First-principles data

Formula, Space group, System, Method, Remark, Result
trigonal Mg5Te6Zn, P-31m, +2% uniaxial strain along [0001], PBEsol+D3(BJ), -, min. optical phonon freq. at Γ (imag. as negative) 53.44 1/cm
rhombohedral Ge2SSe, R3m, mobile holes (h⁺), r²SCAN + SOC, "The undoped crystal's own electrons and holes change the coefficient by 10 μV/K or more up to 10¹⁹ per cm³ at 600 K and up to 10²⁰ at 900 K, and the second set's often at heavier doping and lower temperature too. Those values, of which some even have their sign reversed, hang on the gap, and on giving electrons and holes the same relaxation time. r2SCAN usually makes a gap too narrow. HSE06 gives these bands a gap of 0.64 eV", thermopower at 300 K for a doping level of 1e+18 cm⁻³ 462 uV/K; thermopower at 300 K for a doping level of 1e+19 cm⁻³ 268 uV/K; thermopower at 300 K for a doping level of 1e+20 cm⁻³ 98 uV/K; thermopower at 300 K for a doping level of 1e+21 cm⁻³ 20 uV/K
cubic C4HfZr3, Pm-3m, -, r2SCAN, -, unscreened free-carrier plasma energy ħω_p 3.14 eV; ħω of the lowest plasmon 16.11 eV; α_s (opaque sample) 52 %; luminous transmittance of a 10 nm thick film 32 %; average interband dielectric loss factor ε″ over the 800–2500 nm band 25
CdHgSb4S8, C2/m, -, r²SCAN+D3(BJ), -, density 5.109 g/cm^3; mean distance to the closest neighbouring atom 2.467 Å; a 13.82 Å; b-axis length 3.917 Å; unit-cell edge length c 14.12 Å; cell angle beta (conventional cell) 116.0 degrees